{"compound": "CaSn2N2", "space_group": "P-3m1", "method": "HSE06", "magnetic moment [μB per formula unit]": 0.00}
{"compound": "K4NiV2O6", "space_group": "C2/m", "method": "r2SCAN", "magnetic moment [μB per formula unit]": 0.00}